DFT results

With r2SCAN with HSE06 band edges, we obtain for the CaSi/β-Ga2O3(010) contact (remark: this method failed its lab check) an n-SBH of -0.10 eV and a p-SBH of 4.29 eV.
With r2SCAN with HSE06 band edges, we obtain for the TaN/In2AsP(110) contact (remark: this method failed a lab check: a barrier's change between two contacts on one III–V crystal; this method failed a lab check: a barrier's change between two nitrides or other such compounds on Si or Ge) an n-SBH of -0.19 eV and a p-SBH of 0.94 eV.
Calculations on the AuPb2/Ga2AsSb(001) contact with r2SCAN with HSE06 band edges (remark: this method failed its lab check) yield an n-SBH of 0.31 eV and a p-SBH of 0.10 eV.
Calculations on Ag(111) on top of LiYF4(112) (scheelite type) with r2SCAN+rVV10 with HSE06 band edges yield an n-SBH of 4.13 eV.
Calculations on Re3B on SiGe(110) with r2SCAN with HSE06 band edges (remark: this method failed its lab check) yield an n-SBH of 0.60 eV and a p-SBH of 0.43 eV.
Calculations on RuAl(110) on trigonal SiO2(01-11) with r2SCAN+rVV10 with HSE06 band edges (remark: this method failed a lab check: a barrier's change between two metals on one substrate) yield an n-SBH of 3.44 eV and a p-SBH of 4.42 eV.
Calculations on the AuPb2/GaAs(110) contact with r2SCAN with HSE06 band edges (remark: this method failed its lab check) yield an n-SBH of 0.79 eV and a p-SBH of 0.44 eV.
With r2SCAN+rVV10 with HSE06 band edges, we obtain for Ti2AlN(10-10) on cubic CdSe(110) (remark: this method failed a lab check: a barrier's change between two metals on one substrate) an n-SBH of -0.40 eV and a p-SBH of 1.79 eV.
Calculations on 1L PtS2 in contact with Au(111) with r2SCAN+rVV10 with HSE06 band edges (remark: this method failed a lab check: a barrier's change between two contacts, against spectra) yield an n-SBH of 0.834 eV and a p-SBH of 1.816 eV.
Calculations on an amorphous Hf0.7Nb0.3O2.15/1L WS2 gate stack with r2SCAN with hybrid band edges (remark: a learned potential made the glass; this method failed its lab check) yield a CBO (Hf0.7Nb0.3O2.15 minus WS2) of 0.99 eV and a VBO (barrier for holes from WS2 into Hf0.7Nb0.3O2.15) of 2.493 eV.
With r2SCAN with HSE06 band edges, we obtain for the Ni2Si/CdS(0001) contact (remark: this method failed a lab check: a barrier's change between two contacts on one III–V crystal; this method failed a lab check: a barrier's change between two nitrides or other such compounds on Si or Ge) an n-SBH of -0.06 eV and a p-SBH of 2.23 eV.
Calculations on Ag(111) on top of La-terminated La2SiO5(010) (X1 oxyorthosilicate type) with r2SCAN+rVV10 with HSE06 band edges yield an n-SBH of 2.81 eV.
With r2SCAN+rVV10 with HSE06 band edges, we obtain for Ag(111) on top of KMgF3(110) (cubic perovskite type) an n-SBH of 3.48 eV.
With r2SCAN with HSE06 band edges, we obtain for NbSi2 on CdSe(000-1) (remark: this method failed a lab check: a barrier's change between two contacts on one III–V crystal; this method failed a lab check: a barrier's change between two nitrides or other such compounds on Si or Ge) an n-SBH of -0.0667 eV and a p-SBH of 1.48 eV.
With r2SCAN+rVV10 with HSE06 band edges, we obtain for Ag(100) on GdInO3(10-10) (remark: this method failed a lab check: a barrier's change between two metals on one substrate; 4f levels left out) an n-SBH of 0.848 eV and a p-SBH of 2.69 eV.
Calculations on Ti(10-10) on YPO4(100), fit 3 with r2SCAN+rVV10 with HSE06 band edges (remark: this method failed a lab check: a barrier's change between two metals on one substrate) yield an n-SBH of 2.38 eV and a p-SBH of 5.49 eV.